Simulation summary

Crystal  Symmetry  Theory  Result
MgTi2B6  P6/mmm  LDA  unit cell volume 76.00 Å³; number of atoms in the cell 9; volume per atom 8.444 Å³
ZrScAg8  P4/m  HISS  volume of the unit cell (10 atoms) 180.7 Å³; volume per atom 18.07 Å³